First-principles data

When Pt3GeSe5 (Cm) is calculated with r²SCAN+rVV10, the conventional cell volume is 369.5 Å³, the number of atoms in the cell is 18 and the volume per atom is 20.53 Å³.

We ran r²SCAN+rVV10 on SrAu2GeS4 (P-421c) and found that its conventional cell volume (16 atoms) is 366.7 Å³.

We ran rev-vdW-DF2 on rock-salt CaTe (Fm-3m) and found that its conventional cell volume (Z = 4) is 254.6 Å³.

We ran r²SCAN on YPb3 (Pm-3m) and found that its conventional cell volume (4 atoms) is 114.8 Å³ and its volume per atom is 28.70 Å³.

We ran optB86b-vdW on SnSe3 (P21/m) and found that its conventional cell volume is 220.2 Å³ and its number of atoms in the cell is 8.

We ran TM on Y3PbC (Pm-3m) and found that its conventional cell volume is 116.4 Å³, its number of atoms in the cell is 5 and its volume per atom is 23.29 Å³.

When Ca3ZnMnO6 (R-3c) is calculated with r²SCAN+U, the conventional cell volume (hexagonal axes) is 762.3 Å³, the number of atoms in the cell is 66 and the volume per atom is 11.55 Å³.

We ran PBE+D3(BJ) on Cd3Br5Cl (Cm) and found that its conventional cell volume (Z = 2) is 513.4 Å³.

When CrB-type ZrAl is calculated with r²SCAN, the conventional cell volume (8 atoms) is 157.0 Å³.

We ran AM05 on HfVSi2 (Pmn21) and found that its conventional cell volume is 118.0 Å³ and its number of atoms in the cell is 8.

We ran r²SCAN on Hg2Cd3Se4Te (Imm2) and found that its conventional cell volume (20 atoms) is 608.4 Å³.

When MgFeGaO4 (P4122) is calculated with r²SCAN, the conventional cell volume (28 atoms) is 289.0 Å³.

When Ni2RhSi6 (Immm) is calculated with PBEsol, the conventional cell volume is 244.3 Å³ and the number of atoms in the cell is 18.

When Sc2ZrSnO6 (P1) is calculated with r²SCAN, the conventional cell volume (Z = 1) is 126.2 Å³.

We ran r²SCAN on TlInSe2 (R-3m) and found that its conventional cell volume (hexagonal axes) is 327.1 Å³ and its number of formula units Z is 3.

We ran LDA on BaSrPt2Ga2 (P-3m1) (remark: doubtful: it relaxed to a cell whose proportions differ from the given one's by over 8%) and found that its conventional cell volume is 141.5 Å³ and its number of formula units Z is 1.